First-principles data

Task: estimate the r²SCAN+rVV10 result for C6H4CuN6O2 (P21/m).
Answer: Cv (T = 50 K) 48 J/(mol K), Cv (T = 100 K) 95 J/(mol K), Cv (T = 200 K) 156 J/(mol K), Cv (T = 298 K) 207 J/(mol K), Cv (T = 600 K) 325 J/(mol K) and Cv (T = 1000 K) 395 J/(mol K)

Task: estimate the DFT (r2SCAN) result for Sn₂AuAg₆ (#15).
Answer: energy above the hull (EAH) 74 meV per atom, crystal binding energy relative to isolated atoms 2.98 eV/atom, D(E_F) 0.28 per eV per atom, unrenormalized Sommerfeld coefficient γ_0 5.94 mJ/(mol K²), density 10.47 g/cm3 and formation energy per atom including spin-orbit coupling 0.044 eV/atom

Q: What does DFT (r2SCAN) give for Fe-doped Cu₂Al₃ (Fe on 1/8 Cu sites)?
A: The (V_compound − V_elements)/V_elements is 1.85 %, the formation energy is -0.226 eV/atom and the energy relative to the lowest-energy decomposition products is -0.016 eV/atom.

Task: estimate the DFT (r2SCAN) result for Ga₃Fe glass (remark: a learned potential made the glass).
Answer: vibrational entropy at room temperature 4.50 k_B per atom and ZPE 28.1 meV per atom